Simulation summary

Crystal  Symmetry  Case  Functional  Longest center-to-vertex distance in the Si coordination polyhedron [Å]  Average transverse strain [%]
GeSiO4  P21/c  +2% uniaxial strain along [001]  DFT-PBE  1.883  -0.498